DFT results

At the r2SCAN with HSE06 band edges level, hydrogen in an interstitial position in wurtzite-stannite Cu₂MgSiS₄ (in the growth that favours it most) shows a formation energy (EF = Eg/2) of 1.81 eV. At the r2SCAN with HSE06 band edges level, the calcium vacancy in Ca₃AlN₃ (space group P2₁/c, monoclinic) (site 4e at 0.35 0.72 0.8, in the growth that favours it most) shows a formation energy (EF = Eg/2) of 1.25 eV. At the r2SCAN+rVV10 with HSE06 band edges level, substitutional arsenic on the tellurium site in ScSiTe₃ (space group P-31m, trigonal) (in the growth that favours it most) shows a formation energy (EF = Eg/2) of 1.14 eV. According to r2SCAN with HSE06 band edges, Be vacancy in MgBeSe2 (space group I-42d) (in the growth that favours it most) has a formation energy (EF = Eg/2) of 1.12 eV. At the r2SCAN with HSE06 band edges level, substitutional antimony on the germanium site in ordered Sn₀.₂₅Ge₀.₇₅O₂ (space group Immm, orthorhombic) (site 4f at 0.25 0.5 0, in the growth that favours it most) (remark: further charges may be stable) shows a formation energy (EF = Eg/2) of -0.82 eV. At the r2SCAN+rVV10 with HSE06 band edges level, substitutional oxygen on the bromine site in CsNiCl3-type CsCdBr₃ (in the growth that favours it most) shows a formation energy (EF = Eg/2) of 1.89 eV. At the r2SCAN with HSE06 band edges level, hydrogen in an interstitial position in ordered Hf₀.₅Zr₀.₅O₂ (space group P-1, triclinic) (in the growth that favours it most) shows a formation energy (EF = Eg/2) of 0.83 eV. At the r2SCAN+rVV10 with HSE06 band edges level, hydrogen in an interstitial position in Ba₂InSbSe₅ (space group Cmc2₁, orthorhombic) (in the growth that favours it most) (remark: By its imaginary polar vibration the perfect crystal would distort at 0 K, and these numbers are for the undistorted form) shows a formation energy (EF = Eg/2) of 1.23 eV. At the r2SCAN+rVV10 with HSE06 band edges level, hydrogen in an interstitial position in orthorhombic PdS₂ (in the growth that favours it most) shows a formation energy (EF = Eg/2) of 1.51 eV. At the r2SCAN with HSE06 band edges level, interstitial H in CaIr2P2 (space group P3221) (in the growth that favours it most) (remark: further charges may be stable) shows a formation energy (EF = Eg/2) of 1.27 eV. According to r2SCAN with HSE06 band edges, substitutional aluminum on the germanium site in Dy₃CuGeSe₇ (space group P6₃, hexagonal) (in the growth that favours it most) (remark: further charges may be stable) has a formation energy (EF = Eg/2) of 0.23 eV. At the r2SCAN with HSE06 band edges level, sulfur on the silicon site in Ag₂HgSiS₄ (space group I-42m, tetragonal) (in the growth that favours it most) shows a formation energy (EF = Eg/2) of 2.24 eV. According to r2SCAN+rVV10 with HSE06 band edges, Er on Cd's site in Cd3BeSe4 (space group P-43m) (in the growth that favours it most) has a formation energy (EF = Eg/2) of 0.71 eV. According to r2SCAN with HSE06 band edges, substitutional nitrogen on the oxygen site in β-Lu₂Si₂O₇ (site 2c at 0 0 0.5, in the growth that favours it most) has a formation energy (EF = Eg/2) of 1.82 eV. At the r2SCAN with HSE06 band edges level, substitutional europium on the zinc site in cubic ZnSe (in the growth that favours it most) (remark: further charges may be stable) shows a formation energy (EF = Eg/2) of 1.75 eV. At the r2SCAN with HSE06 band edges level, interstitial Ga in K2LiGaF6 (space group Fm-3m) (in the growth that favours it most) shows a formation energy (EF = Eg/2) of 1.82 eV. At the r2SCAN with HSE06 band edges level, substitutional zirconium on the indium site in In₂SnO₅ (space group Cmcm, orthorhombic) (in the growth that favours it most) shows a formation energy (EF = Eg/2) of -1.50 eV. According to r2SCAN+rVV10 with HSE06 band edges, Li on Zn's site in K4ZnAs2 (space group R-3m) (in the growth that favours it most) (remark: further charges may be stable) has a formation energy (EF = Eg/2) of 0.58 eV. According to r2SCAN+rVV10 with HSE06 band edges, substitutional silver on the tungsten site in 2H-WSe₂ (space group P6₃/mmc, hexagonal) (in the growth that favours it most) (remark: further charges may be stable) has a formation energy (EF = Eg/2) of 3.69 eV. According to r2SCAN+rVV10 with HSE06 band edges, hydrogen in an interstitial position in BiSe₂ (space group C2/m, monoclinic) (in the growth that favours it most) has a formation energy (EF = Eg/2) of 0.94 eV. According to r2SCAN with HSE06 band edges, substitutional fluorine on the oxygen site in In₆TeO₁₂ (space group R-3, rhombohedral) (site 18f at 0.02 0.22 0.4, in the growth that favours it most) (remark: further charges may be stable) has a formation energy (EF = Eg/2) of -0.92 eV. According to r2SCAN with HSE06 band edges, substitutional nitrogen on the sulfur site in Cu₂BeSiS₄ (space group I-42m, tetragonal) (in the growth that favours it most) has a formation energy (EF = Eg/2) of 1.61 eV. According to r2SCAN+rVV10 with HSE06 band edges, the selenium vacancy in Ag₂InAlSe₄ (space group I-4, tetragonal) (in the growth that favours it most) has a formation energy (EF = Eg/2) of 1.85 eV. According to r2SCAN with HSE06 band edges, F on O's site in AgAsTeO6 (space group P-31c) (in equilibrium with the phases into which the crystal would decompose) (remark: further charges may be stable) has a formation energy (EF = Eg/2) of 1.05 eV. According to r2SCAN+rVV10 with HSE06 band edges, substitutional oxygen on the tellurium site in BaTe (space group P6₃/mmc, hexagonal) (in the growth that favours it most) has a formation energy (EF = Eg/2) of 1.81 eV. According to r2SCAN+rVV10 with HSE06 band edges, substitutional tellurium on the iodine site in Rb₃Tl₂I₅ (space group C2/m, monoclinic) (site 2c at 0 0 0.5, in the growth that favours it most) has a formation energy (EF = Eg/2) of 0.51 eV. At the r2SCAN+rVV10 with HSE06 band edges level, substitutional lithium on the zinc site in ordered Cd₀.₈₇₅Zn₀.₁₂₅Te (space group F-43m, cubic) (in the growth that favours it most) shows a formation energy (EF = Eg/2) of -0.01 eV. According to r2SCAN with HSE06 band edges, substitutional europium on the bismuth site in Sr₂Bi₂O₂Se₃ (space group C2/m, monoclinic) (in the growth that favours it most) has a formation energy (EF = Eg/2) of 0.52 eV.